Computed values

Calculations on IrCa₃N₃ in P6₃/m, no. 176 with DFT-r2SCAN yield a bare intraband plasma frequency ħω_p of 1.61 eV, a lowest unscreened intraband plasma energy over electric-field directions of 1.14 eV, an energy of the lowest-lying plasmon of 12.22 eV, a solar absorptance of an opaque sample of 74 %, a VLT (10 nm film) of 69 % and a hyperbolic window width of 0.26 eV. With DFT-r2SCAN, we obtain for Ga₂Cr₃TaC₂ in P3m1, no. 156 a bare intraband plasma frequency ħω_p of 2.61 eV, a lowest unscreened intraband plasma energy over electric-field directions of 1.02 eV, an energy of the lowest-lying plasmon of 19.36 eV, a solar absorptance of an opaque sample of 46 %, a VLT (10 nm film) of 21 % and a hyperbolic window width of 0.00 eV. With DFT-r2SCAN, we obtain for Au₁₄AgMg in P4/mmm, no. 123 a bare intraband plasma frequency ħω_p of 7.45 eV, a lowest unscreened intraband plasma energy over electric-field directions of 7.38 eV, a plasmonic quality factor −ε1/ε2 at 633 nm of 4.7, a solar absorptance of an opaque sample of 20 %, a VLT (10 nm film) of 61 % and a hyperbolic window width of 0.00 eV. With DFT-r2SCAN, we obtain for RhHf₂As in P2₁/m, no. 11 a bare intraband plasma frequency ħω_p of 3.59 eV, a lowest unscreened intraband plasma energy over electric-field directions of 3.14 eV, an energy of the lowest-lying plasmon of 18.04 eV, a solar absorptance of an opaque sample of 49 %, a VLT (10 nm film) of 29 % and a hyperbolic window width of 0.00 eV. With DFT-r2SCAN, we obtain for ordered Zr₀.₅Ti₀.₅B₂ in P6/mmm, no. 191 a bare intraband plasma frequency ħω_p of 4.04 eV, a lowest unscreened intraband plasma energy over electric-field directions of 3.65 eV, an energy of the lowest-lying plasmon of 21.94 eV, a solar absorptance of an opaque sample of 43 %, a VLT (10 nm film) of 21 % and a hyperbolic window width of 0.00 eV. Calculations on Cu₂ZrGe₂ in I4/mmm, no. 139 with DFT-r2SCAN yield a bare intraband plasma frequency ħω_p of 4.29 eV, a lowest unscreened intraband plasma energy over electric-field directions of 4.11 eV, an energy of the lowest-lying plasmon of 16.95 eV, a plasmonic quality factor −ε1/ε2 at 633 nm of 0.09, a solar absorptance of an opaque sample of 41 % and a VLT (10 nm film) of 22 %. With DFT-r2SCAN, we obtain for SnAgNd in P6₃mc, no. 186 a bare intraband plasma frequency ħω_p of 1.61 eV, a lowest unscreened intraband plasma energy over electric-field directions of 1.11 eV, an energy of the lowest-lying plasmon of 12.62 eV, a solar absorptance of an opaque sample of 49 %, a VLT (10 nm film) of 22 % and a hyperbolic window width of 0.00 eV. With DFT-r2SCAN, we obtain for CaPt2Zn3 in P6/mmm a bare intraband plasma frequency ħω_p of 4.74 eV, a lowest unscreened intraband plasma energy over electric-field directions of 3.58 eV, an energy of the lowest-lying plasmon of 7.54 eV, a plasmonic quality factor −ε1/ε2 at 633 nm of 1.1, a solar absorptance of an opaque sample of 30 % and a VLT (10 nm film) of 42 %.